Calculated properties

At the r2SCAN level, TiTaNbMo2Tc2 [Pnma, orthorhombic] shows a unit cell volume of 442.7 Å³ and a number of formula units Z of 4. According to r2SCAN, AuAgCl6 [P312, trigonal] has a unit cell volume of 189.7 Å³ and a number of formula units Z of 1. According to r2SCAN, Ca2FeCo3Si2P2 [C2, monoclinic] has a unit cell volume of 285.2 Å³ and a number of atoms in the cell of 20. According to PET-OMat-S (machine-learned potential), MnBSn [P2_1/m, monoclinic] has a unit cell volume (6 atoms) of 81.63 Å³.